First-principles data

Task: estimate the r2SCAN result for Cd5ZnSe5Te [Pmm2].
Answer: volume of the unit cell (Z = 1) 345.9 Å³ and volume per atom 28.83 Å³

Task: estimate the r2SCAN result for LiCu4Mg5(SO4)5F5 [P-1].
Answer: volume of the unit cell 926.4 Å³ and number of formula units Z 2

Q: What does PBEsol give for CsRbNa4Ag6P4 [P2/m]?
A: The volume of the unit cell is 375.8 Å³ and the number of formula units Z is 1.

Q: What does PET-MAD-S 1.6+D3(BJ) (machine-learned potential) give for P2O3 [P21/m]?
A: The volume of the unit cell is 301.7 Å³ and the number of atoms in the cell is 20.

Task: estimate the rev-vdW-DF2 result for RuO4 [C2/c].
Answer: volume of the unit cell (20 atoms) 306.1 Å³ and volume per atom 15.30 Å³

Task: estimate the LDA result for α-Ta2C [P-3m1].
Answer: volume of the unit cell 40.08 Å³, number of formula units Z 1 and volume per atom 13.36 Å³

Task: estimate the HSE06 result for Yb2AgAuIn4 intermetallic [Amm2].
Answer: volume of the unit cell 387.3 Å³, number of formula units Z 2 and volume per atom 24.20 Å³

Task: estimate the PBEsol result for Ba4CaIn2Sb (barium calcium indium antimonide) [I4/mcm].
Answer: volume of the unit cell 1227 Å³ and number of atoms in the cell 32

Q: What does r2SCAN give for KLaI4 (potassium lanthanum iodide) [P4/mmm]?
A: The volume of the unit cell (Z = 1) is 261.4 Å³.

Q: What does LDA give for Cs2HgGeSe4 [I-42m]?
A: The volume of the unit cell is 476.8 Å³ and the number of atoms in the cell is 16.

Task: estimate the r2SCAN+rVV10 result for ZrCoSi (zirconium cobalt silicide) [Cmcm].
Answer: volume of the unit cell 174.4 Å³ and number of formula units Z 4

Task: estimate the PBE result for NaLaZr2O6 [Pmm2].
Answer: volume of the unit cell 143.7 Å³ and number of atoms in the cell 10

Task: estimate the r2SCAN result for Ir8Si3Ge [Pm].
Answer: volume of the unit cell 163.8 Å³ and number of formula units Z 1

Q: What does PBEsol give for Al4Sb3P [P-43m]?
A: The volume of the unit cell is 214.8 Å³ and the number of formula units Z is 1.

Task: estimate the MACE-MPA-0 (machine-learned potential) result for Rb2Pd3Te4 [Fddd].
Answer: volume of the unit cell 2302 Å³, number of formula units Z 8 and volume per atom 31.97 Å³

Task: estimate the r2SCAN result for Nd2W2O9 (neodymium tungsten oxide) [P21/c].
Answer: volume of the unit cell 669.2 Å³ and number of atoms in the cell 52